{"compound": "LaRh2Ir", "space_group": "R-3m", "method": "r2SCAN", "plasma energy ħω_p [eV]": 3.15, "rms Fermi velocity ⟨v_F²⟩^(1/2) [×10⁵ m/s]": 2.85, "figure of merit ρ0λ [×10⁻¹⁶ Ω m²]": 15.2, "minimum unscreened plasma frequency [eV]": 2.97, "ωp,max [eV]": 3.24, "resistivity–mean free path product along the best axis [×10⁻¹⁶ Ω m²]": 14.5}
{"compound": "Ca2Ni2Zn", "space_group": "Immm", "system": "neutral Ni vacancy, 40-atom cell", "method": "PBEsol", "DOS near EF (about ±0.4 eV) [states/eV per atom]": 0.553}
{"compound": "ZrSe2", "space_group": "P-6m2", "system": "layer: kind 1 of 3", "method": "HSE06", "computed Eg (monolayer) [eV]": 1.52}
{"compound": "α-Ca3Al2N4", "method": "r2SCAN", "G [GPa]": 75.2, "elastic modulus [GPa]": 185, "Poisson's ratio": 0.23, "crystallographic density Dx [g/cm3]": 3.13, "bulk modulus −V(∂P/∂V) [GPa]": 112, "universal anisotropy factor AU": 0.30, "experimental value": "Ca3Al2N4 (monoclinic, first polymorph): density = 3.097 g/cm³ (single crystal, calculated from X-ray cell)"}